First-principles data

Within r2SCAN, IrMgLa [P-62m, #189] is found to have a volume of 22.5 Å³/atom.